First-principles data

## K2CdSnS4 in C2
r2SCAN meta-GGA results
cell volume V: 458.7 Å³
number of atoms in the cell: 16
volume per atom: 28.67 Å³

## Sc4Pd15Bi in P4/mmm
r2SCAN meta-GGA results
conventional cell volume (20 atoms): 319.6 Å³

## Sc3In2GaN6 in P2/m
GGA-PBEsol results
cell volume V: 136.7 Å³
number of atoms in the cell: 12

## MgGeTl2In2O8 in Cm
r2SCAN meta-GGA results
volume of the unit cell: 405.3 Å³
number of atoms in the cell: 28

## cubic disilver oxide in Pn-3m
revPBE results
volume of the unit cell (6 atoms): 114.5 Å³

## Ti3AsN in P63/mmc
MS2 results
volume of the unit cell (Z = 2): 136.3 Å³
volume per atom: 13.63 Å³

## TiTaO4 in P2/c
r2SCAN meta-GGA results
volume of the conventional unit cell: 134.5 Å³
number of formula units Z: 2
volume per atom: 11.21 Å³

## HfSiC2 in P3m1
SevenNet-l3i5+D3(BJ) (machine-learned potential) results
conventional cell volume: 53.16 Å³
number of formula units Z: 1

## Na2HgSiS2Se2 in Fmm2
GGA-PBEsol results
unit cell volume (32 atoms): 828.9 Å³

## Sr3AuPO2 in P4mm
r2SCAN meta-GGA results
unit cell volume (7 atoms): 170.8 Å³

## HfCo3P2 in P6/mmm
GGA-PBEsol results
unit-cell volume (Z = 1): 72.05 Å³

## BaPbTi2O6 in Amm2
r2SCAN meta-GGA results
conventional cell volume (20 atoms): 255.4 Å³

## L10 CoPd
EAM (force field) results
unit cell volume (2 atoms): 26.35 Å³
volume per atom: 13.17 Å³

## CdGa2SiO6 in P-3m1
PBE+D3(BJ) results
volume of the unit cell: 115.2 Å³
number of atoms in the cell: 10

## ScFeCo2C in P4/mmm
r2SCAN meta-GGA results
unit-cell volume (Z = 1): 56.35 Å³

## HfTaSi2CGe3 in Cm
r²SCAN+SOC results
volume of the conventional unit cell (Z = 2): 293.6 Å³

## Os2O5 in C2/c
r2SCAN meta-GGA results
volume of the unit cell (28 atoms): 304.4 Å³
volume per atom: 10.87 Å³

## Cu2Mn2AsSb in P4mm
GGA-PBEsol results
remark: not the ground state
unit cell volume: 91.10 Å³
number of atoms in the cell: 6

## SrCaAg2O4 in P-1
SevenNet-l3i5 (machine-learned potential) results
unit-cell volume (8 atoms): 119.7 Å³

## K2BaCdAs2 in Pmc21
r²SCAN+rVV10 results
cell volume V: 361.2 Å³
number of formula units Z: 2

## YVO3 in Imma
GGA-PBEsol results
cell volume V (Z = 4): 221.8 Å³

## BaP5 in P21/m
r²SCAN+rVV10 results
unit cell volume (12 atoms): 290.2 Å³

## Ga3NAsSb in Cm
PET-OMAD-S (machine-learned potential) results
volume of the unit cell: 236.2 Å³
number of atoms in the cell: 12
volume per atom: 19.68 Å³

## CoB in Pnma
GGA-PBE results
cell volume: 61.92 Å³
number of formula units Z: 4